r2SCAN gives the (001) surface of Cd21PtSe22 (P-1) a surface formation energy of 0.36 J m-2. HISS predicts that the Zn5Hf4Sc(110) surface (P4/mmm) (film thickness 9.2 Å) (remark: doubtful: it includes the strain energy of another functional's geometry) has a surface formation energy of 1.89 J m-2. r2SCAN gives the CdBa2TeO6(0001) surface (R-3) (remark: may be polar) a surface formation energy of 1.48 J m-2. r2SCAN gives a (001) slab of Cu3VSe4 (copper vanadium selenide) (I-42m) a surface formation energy of 0.07 J m-2. r2SCAN predicts that the (011) surface of Ti3BO (Cmcm) has a surface formation energy of 2.20 J m-2. PET-OMAD-S (machine-learned potential) gives the Cu4Ca2SiGe(10-10) surface (P-3m1) (film thickness 7.1 Å) a surface formation energy of 1.33 J m-2. r2SCAN gives the AlBiO3(010) surface (Pcca) a surface formation energy of 0.60 J m-2. r2SCAN predicts that a (01-12) slab of takedaite (calcium orthoborate) has a surface formation energy of 0.85 J m-2. r2SCAN predicts that the Nb2NdO6F(001) surface (Imma) has a surface formation energy of 0.88 J m-2. r2SCAN predicts that the BiLi2Se3(100) surface (P-1) has a surface formation energy of 0.23 J m-2. r2SCAN gives a (100) slab of Mg2SnO4 (magnesium orthostannate) (P4122) (Mg (out of Mg2O2) termination above 2 O) a surface formation energy of 1.82 J m-2. r2SCAN gives the (310) surface of ThTiO4 (I41/amd) a surface formation energy of 0.96 J m-2. r2SCAN predicts that the ordered ZnSe0.875S0.125(211) surface (F-43m) has a surface formation energy of 0.72 J m-2. r2SCAN+rVV10 predicts that a (010) slab of LaTe3 (lanthanum tritelluride) (Cmcm) (2 Te termination above La) has a surface formation energy of 0.18 J m-2. PBEsol predicts that the (100) surface of RbMgAgTe2 (I-4m2) (6.7 Å film) has a surface formation energy of 0.47 J m-2. r2SCAN gives the La4CaO6(021) surface (C2/m) a surface formation energy of 0.55 J m-2. PBEsol predicts that the GaRh2BaAs(100) surface (I4mm) (film thickness 4.2 Å) has a surface formation energy of 1.26 J m-2. r2SCAN predicts that the TcSnO4(332) surface (I41md) has a surface formation energy of 1.68 J m-2. r2SCAN+rVV10 predicts that the (011) surface of Ag4SnSe5 (P-1) (remark: perhaps lowered by a distortion) has a surface formation energy of 0.38 J m-2. N12-SX predicts that the SnAgBaNaSe4(100) surface (I-4) (film thickness 14.8 Å) (remark: doubtful: it includes the strain energy of another functional's geometry) has a surface formation energy of 0.21 J m-2. r2SCAN gives the Ga5Ta10GeC2(010) surface (Amm2) a surface formation energy of 2.39 J m-2. r2SCAN predicts that a (10-1) slab of BaSiO3 (barium metasilicate) (C2/c) (O termination above Ba) has a surface formation energy of 0.58 J m-2. r2SCAN gives the (110) surface of TaW3 (Fm-3m) (ending in TaW3 over TaW3) a surface formation energy of 3.38 J m-2. PET-OMat-S (machine-learned potential) gives the Ga3V4Ta(100) surface (Immm) (film thickness 8.5 Å) a surface formation energy of 1.98 J m-2. r2SCAN gives the ZrNi2Ge(20-23) surface (P63/mmc) a surface formation energy of 2.14 J m-2. r2SCAN predicts that the Y3SiS2(103) surface (Immm) (Y3SiS2 termination above Y3SiS2) has a surface formation energy of 0.76 J m-2. r2SCAN predicts that the Zn3Ir3TiHf2(130) surface (Cmcm) has a surface formation energy of 1.76 J m-2. r2SCAN gives the PtAcSb(11-24) surface (P63/mmc) a surface formation energy of 0.84 J m-2. PBEsol+SOC gives the Ni2PtCo(100) surface (I-4m2) (film thickness 3.6 Å) (remark: doubtful: it includes the strain energy of another functional's geometry) a surface formation energy of 2.53 J m-2. r2SCAN gives the Cu3TaPo4(111) surface (P-43m) a surface formation energy of 0.41 J m-2. r2SCAN predicts that the (31-2) surface of Nb5Mo (C2/m) has a surface formation energy of 2.54 J m-2. r2SCAN+rVV10 predicts that the SnMgNa2Te4(11-1) surface (C2) has a surface formation energy of 0.33 J m-2.